{"compound": "B2BaO6Pb2", "space_group": "P-3", "method": "r2SCAN+rVV10", "average volume per atom [Å^3/atom]": 18.0}
{"compound": "IrIn4", "space_group": "Fmmm", "method": "PET-MAD-S 1.6 (machine-learned potential)", "Debye temperature from elastic constants [K]": 151.5}
{"compound": "Ga4InP3Sb2", "space_group": "R3m", "system": "+3% biaxial strain in the (0001) plane, other dimensions held", "method": "PBEsol", "remark": "doubtful: differences from other cells or methods may come from unequal k-meshes, smearings or other settings", "lowest zone-centre optic mode frequency (negative when imaginary) [1/cm]": 37.65}
{"compound": "Cd6Sb2Te4Zn", "space_group": "P21/c", "method": "r2SCAN+rVV10", "modulus of elasticity in shear [GPa]": 16, "Young's modulus E [GPa]": 42}
{"compound": "AgCl6CsFe", "space_group": "C2", "method": "r2SCAN+U+rVV10", "E_above_hull [meV/atom]": 79, "theoretical density [g/cm³]": 3.03}
{"compound": "MgAl2Se4", "space_group": "I-4", "system": "electrons", "method": "r2SCAN + spin-orbit coupling", "maximum PF/τ at 300 K with a Seebeck coefficient of at least 100 μV/K in magnitude [×10¹⁰ W/(m K² s)]": 5.5, "maximum PF/τ at 600 K with a Seebeck coefficient of at least 100 μV/K in magnitude [×10¹⁰ W/(m K² s)]": 26}
{"compound": "Cs2LiGaP2", "space_group": "Ibam", "method": "r2SCAN+rVV10", "effective electron mass in the a direction [m₀]": 0.47, "effective mass of electrons along the crystallographic c axis [m₀]": 0.55, "electron effective mass along [010] [m₀]": 3.0}
{"compound": "Am3GaNiS7", "space_group": "P63", "method": "r2SCAN", "μ_0M [T]": 0.82}
{"compound": "InSc2Zr", "space_group": "P4/mmm", "system": "-2% biaxial strain in the (001) plane", "method": "PET-OMAD-S (machine-learned potential)", "remark": "doubtful: it relaxed to a cell whose proportions differ from the given one's by over 8%", "lowest zone-centre optic mode frequency (negative when imaginary) [1/cm]": 95.17}
{"compound": "LaPd3 (110)/chrome carbide (001) interface", "method": "r2SCAN+rVV10", "work of separation (WoS) [J/m^2]": 3.46, "closest atomic contact across the interface [Å]": 2.24, "work function difference (LaPd3 minus Cr3C2) [eV]": -0.63}
{"compound": "Ag6BaSn4", "space_group": "P-6m2", "method": "r2SCAN", "average volume per atom [Å^3/atom]": 23.2}
{"compound": "SiTaZr", "space_group": "P-62m", "method": "HSE06", "E_form [eV per atom]": -0.74}
{"compound": "H6LiMn3O24Se8", "space_group": "R-3", "system": "at 300 K", "method": "r2SCAN+U", "lattice thermal conductivity along the a axis within a single 100 nm grain [W m-1 K-1]": 1.2, "single-grain lattice thermal conductivity κ_l (b axis, 100 nm grain) [W m-1 K-1]": 1.2, "c-axis lattice thermal conductivity of a single 100 nm grain [W m-1 K-1]": 1.0}
{"compound": "Ni3Y5", "space_group": "P63/mcm", "method": "r2SCAN", "interband contribution to ε_2 at 3 eV": 12, "interband contribution to ε_2 at 5 eV": 4.6}
{"compound": "ClO2Rb5", "space_group": "I4/mcm", "method": "r2SCAN + spin-orbit coupling", "valence-band spin splitting [meV]": 0.00, "α (VB spin splitting) [eV Å]": 0.00, "CB spin splitting [meV]": 0.00, "SOC-induced spin-splitting parameter α (conduction band) [eV Å]": 0.00}
{"compound": "AgCaGaMg", "space_group": "F-43m", "method": "r2SCAN", "average partial charge on calcium by Bader partitioning [e]": 1.30, "average partial charge on magnesium by Bader partitioning [e]": 1.46, "average partial charge on silver by Bader partitioning [e]": -1.28, "average partial charge on gallium by Bader partitioning [e]": -1.48}